Computed values

compound & symmetry & system & functional & vacuum work function [eV] \\
\hline
rhombohedral Ba3Pt7B2 (barium platinum boride) & R-3m, rhombohedral & (0001) surface & DFT-r2SCAN & 2.31 \\
L12 MgAg3 & - & (111) surface & DFT-r2SCAN & 4.29 \\
orthorhombic RhNi3Si2 (rhodium nickel silicide) & Pmc21, orthorhombic & (010) surface, 13.8 Å film & DFT (LDA) & 4.82 \\
hexagonal Y5Sb3 (yttrium antimonide) & P63/mcm, hexagonal & (10-11) surface, 2 Y termination above Sb & r2SCAN+rVV10 & 3.01 \\
orthorhombic HfGaGe (hafnium gallium germanide) & Cmcm, orthorhombic & (151) surface & r2SCAN+rVV10 & 4.02 \\
orthorhombic Y-Zr-In compound YZr5In6 & Immm, orthorhombic & (001) surface, 13.4 Å film & r2SCAN+D3(BJ)-ATM & 3.96 \\
Fe8Co3 & C2/m & (010) surface & DFT-r2SCAN & 4.90 \\
hexagonal Ba-Mg-Ag compound BaMg3Ag2 & P6/mmm, hexagonal & (30-31) surface & DFT-r2SCAN & 3.13 \\
triclinic IrS2 (iridium sulfide) & P-1, triclinic & (001) surface & DFT-r2SCAN & 5.98 \\
tetragonal Mg2B25 (magnesium boride) & P-4n2, tetragonal & (001) surface, Mg termination above 2 B & DFT-r2SCAN & 4.32 \\
LaZn5 & P6/mmm & (10-10) surface, ending in LaZn over Zn & DFT-r2SCAN & 3.04 \\
orthorhombic HfTi2N2 (hafnium titanium nitride) & Immm, orthorhombic & (103) surface, Ti termination above HfN2 & DFT-r2SCAN & 3.23 \\
Ir2Si & Pnma & (101) surface, ending in Ir over Si & DFT-r2SCAN & 5.03 \\
orthorhombic LiRu7N (lithium ruthenium nitride) & Imm2, orthorhombic & (010) surface & DFT-r2SCAN & 1.38 \\
monoclinic TiVSe4 (titanium vanadium selenide) & P2/m, monoclinic & (001) surface & r2SCAN+rVV10 & 5.67 \\
monoclinic Sc4SiN3 & C2/m, monoclinic & (40-1) surface & DFT-r2SCAN & 2.75 \\
hexagonal Ho-Ag-Pb compound HoAgPb & P63mc, hexagonal & (0001) surface, Ho termination above Pb & DFT-r2SCAN & 3.12 \\
rhombohedral SrCu4As2 (strontium copper arsenide) & R-3m, rhombohedral & (10-11) surface & DFT-PBEsol & 3.92 \\
monoclinic SrPd3P2 (strontium palladium phosphide) & C2/m, monoclinic & (001) surface & DFT-r2SCAN & 2.11 \\
orthorhombic IrTe3 (iridium telluride) & Pnnm, orthorhombic & (001) surface & r2SCAN+rVV10 & 4.78 \\